First-principles data

PBEsol predicts that AuCuZnAl in P4mm has an electronic DOS in a window of about ±0.2 eV centered on the Fermi energy of 0.247 states/eV per atom, a mean Fermi velocity ⟨v<sub>F</sub>⟩ of 9.817 10⁵ m/s, a Voigt–Reuss–Hill shear modulus of 32.39 GPa, an isotropic Young's modulus in the Voigt–Reuss–Hill (VRH) scheme of 89.92 GPa, a C<sub>11</sub> of 137.3 GPa and a C<sub>12</sub> of 125.5 GPa.
r2SCAN gives Ca<sub>2</sub>PaPuO<sub>8</sub> in Cmmm an electron effective mass along the c axis of 4.0 m_e, an electron effective mass m<sub>e</sub>* along the b direction of 14 m_e and an electron mass parallel to the a-axis of 27 m_e.
r2SCAN+rVV10 predicts that TlTbP<sub>2</sub>Se<sub>6</sub> in P2<sub>1</sub> (at T = 600 K) has an upper cut-off frequency enclosing 50% of the integrated spectral thermal conductivity κ(ω) of 19 cm-1 and an upper cut-off frequency enclosing 90% of the integrated spectral thermal conductivity κ(ω) of 55 cm-1.
r2SCAN predicts that La<sub>6</sub>CuAu<sub>5</sub> in Immm has a total DOS at the Fermi energy calculated with SOC of 0.79 per eV per atom.
r2SCAN gives ScTiAu4Ga2 in P4/mmm an ω<sub>p</sub> of 4.80 eV, a root mean square (RMS) electron velocity on the Fermi surface of 6.94 ×10⁵ m/s, a ρ<sub>0λ</sub> product of 15.2 ×10⁻¹⁶ Ω m², a ħω_p,min of 4.67 eV, a highest plasma frequency ω<sub>p</sub> in any direction of 4.87 eV and a ρ × λ (best axis) of 14.8 ×10⁻¹⁶ Ω m².
HSE06 gives Mo on V's site in V2O5 in C2/m (remark: further charges may be stable) a transition level ε(+1/0) measured from the VBM of 2.29 eV and a transition level ε(+1/0) measured down from the CBM of 0.85 eV.
HSE06 predicts that the point defect V<sub>Ge</sub> in ordered Sn<sub>0.5</sub>Ge<sub>0.5</sub>Te in Pnma has a transition level ε(0/-1) measured from the VBM of 0.01 eV, a transition level ε(0/-1) measured down from the CBM of 0.58 eV, a transition level ε(-1/-2) measured from the VBM of 0.05 eV and a transition level ε(-1/-2) measured down from the CBM of 0.55 eV.
r2SCAN+rVV10 predicts that Ho<sub>2</sub>SiI<sub>2</sub> in R-3m has a ΔE(VB1–VB2) of 0.00 eV.
r2SCAN+rVV10 predicts that a (0001)-oriented PbTi(BO<sub>3</sub>)<sub>2</sub> surface in R-3 has a VBM depth below vacuum of 5.3 eV.
HSE06 + spin-orbit coupling predicts that the AlP/InAlP (In content 18.75%) heterojunction, (110) orientation, at the in-plane lattice constant of GaP has a ΔE<sub>c</sub> (In<sub>0.1875</sub>Al<sub>0.8125</sub>P relative to AlP) of 0.037 eV, a ΔE<sub>v</sub> (AlP relative to In<sub>0.1875</sub>Al<sub>0.8125</sub>P) of -0.254 eV, a calculated band gap of AlP of 2.193 eV and a calculated band gap of In<sub>0.1875</sub>Al<sub>0.8125</sub>P of 1.975 eV.
PBEsol gives Re<sub>4</sub>TcC<sub>3</sub> in P-6m2 a theoretical density of 16.66 g/cm³, a signed distance to the hull of all other phases (positive above) of 20 meV/atom and a DOS(E<sub>F</sub>) of 0.27 per eV per atom.
HSE06 predicts that Na<sub>2</sub>CaRuO<sub>4</sub> in Imma has a calculated E<sub>g</sub> (direct) of 2.51 eV.
r2SCAN + spin-orbit coupling gives holes in BaPd2S4 in P21/m (remark: The undoped crystal's own electrons and holes change the coefficient by 10 μV/K or more up to 10¹⁸ per cm³ at 900 K, and the second set's often at heavier doping and lower temperature too. Those values hang on the gap, and on giving electrons and holes the same relaxation time. r2SCAN usually makes a gap too narrow. HSE06 gives these bands a gap of 1.78 eV) a Seebeck coefficient S at T = 900 K and doping concentration 1e+18 cm⁻³ of 289 uV/K, a Seebeck coefficient S at T = 900 K and doping concentration 1e+19 cm⁻³ of 573 uV/K, a Seebeck coefficient S at T = 900 K and doping concentration 1e+20 cm⁻³ of 384 uV/K and a Seebeck coefficient S at T = 900 K and doping concentration 1e+21 cm⁻³ of 190 uV/K.
HSE06 + spin-orbit coupling predicts that hole-type charge carriers in Bi<sub>3</sub>In<sub>3</sub>S<sub>8</sub> in R-3m has a Seebeck coefficient S at T = 900 K and doping concentration 1e+18 cm⁻³ of -9 uV/K, a Seebeck coefficient S at T = 900 K and doping concentration 1e+19 cm⁻³ of -9 uV/K, a Seebeck coefficient S at T = 900 K and doping concentration 1e+20 cm⁻³ of -9 uV/K and a Seebeck coefficient S at T = 900 K and doping concentration 1e+21 cm⁻³ of -13 uV/K.
r2SCAN+rVV10 predicts that monoclinic InTaO<sub>4</sub>(110) on top of brownmillerite-type Ca<sub>2</sub>Al<sub>2</sub>O<sub>5</sub>(010), lattice match 2 has a work per unit area to separate the interface into two free surfaces of 1.89 J/m^2, a shortest interfacial contact distance of 1.78 Å and a dipole-induced potential shift at the interface of -0.0334 eV.
r2SCAN gives amorphous Si66Y26Ti8 oxide (remark: a learned potential made the glass) a calculated electronic gap counting tail states of 3.677 eV.
r2SCAN + spin-orbit coupling predicts that electrons in CdBeSe2 in I-42d has a Seebeck coefficient S at T = 600 K and doping concentration 1e+18 cm⁻³ of -372 uV/K, a Seebeck coefficient S at T = 600 K and doping concentration 1e+19 cm⁻³ of -186 uV/K and a Seebeck coefficient S at T = 600 K and doping concentration 1e+20 cm⁻³ of -60 uV/K.
r2SCAN predicts that La<sub>3</sub>Tl in Pm-3m has an enthalpy of formation of -0.3 eV/atom.
r2SCAN gives FeNiGe in P6<sub>3</sub>/mmc an EFG tensor eigenvalue V<sub>zz</sub> for Ge of 8.03 ×10²¹ V/m², an asymmetry parameter of the electric field gradient at Ge of 0.23, a Ge quadrupolar coupling constant C<sub>Q</sub> (absolute value) of 38.1 MHz and a highest nuclear quadrupole resonance frequency of germanium of 6.32 MHz.
r2SCAN predicts that Au<sub>8</sub>SnSb<sub>2</sub> in P-1 has an average partial charge on gold by Bader partitioning of -0.27 e, an average partial charge on tin by Bader partitioning of 0.91 e and an average partial charge on antimony by Bader partitioning of 0.63 e.
r2SCAN+U+rVV10 gives Tl<sub>2</sub>MnBr<sub>3</sub>Cl in Immm a c-axis hole mass m<sub>h</sub>,c of 1.8 m_e, a m<sub>h</sub>* along a of 4.2 m_e and a b-axis hole effective mass of 5.3 m_e.
r2SCAN gives Cu<sub>2</sub>Al<sub>9</sub> in P2<sub>1</sub>/c (under +2.25% shear between [010] and [100]) a mean nearest-neighbour distance of 2.489 Å, a shortest bond length from Al to its first coordination sphere of 2.448 Å and a maximum distance from Al to its first-shell neighbors of 3.147 Å.
r2SCAN predicts that Sc<sub>2</sub>CO in Pmmn has an imaginary dielectric function ε<sub>2</sub> (interband only) at 0.5 eV of 1.7, an imaginary dielectric function ε<sub>2</sub> (interband only) at 0.75 eV of 6.7, an imaginary dielectric function ε<sub>2</sub> (interband only) at 1 eV of 10, an imaginary dielectric function ε<sub>2</sub> (interband only) at 1.25 eV of 9.1, an imaginary dielectric function ε<sub>2</sub> (interband only) at 1.5 eV of 8.5 and an imaginary dielectric function ε<sub>2</sub> (interband only) at 2 eV of 8.2.
r2SCAN predicts that La2FeGa2Ge4 in I4/mmm has an ω<sub>p</sub> of 3.22 eV, a root mean square (RMS) electron velocity on the Fermi surface of 4.28 ×10⁵ m/s, a ρ<sub>0λ</sub> product of 21.5 ×10⁻¹⁶ Ω m², a ħω_p,min of 2.99 eV, a highest plasma frequency ω<sub>p</sub> in any direction of 3.33 eV and a ρ × λ (best axis) of 20.2 ×10⁻¹⁶ Ω m².